r²SCAN gives InLaO$_3$ (#74) a volume of the unit cell (Z = 4) of 282.6 Å³.

HSE06 gives CaK$_4$S$_4$Se$_2$Si$_2$ (#5) a volume of the unit cell of 705.6 Å³ and a number of formula units Z of 2.

PBE gives CN$_2$Ta$_4$ (#139) a conventional cell volume (14 atoms) of 170.0 Å³ and a volume per atom of 12.15 Å³.

r2SCAN+rVV10 predicts that MgS$_4$Zn$_3$ (#215) has a unit-cell volume of 160.9 Å³ and a number of formula units Z of 1.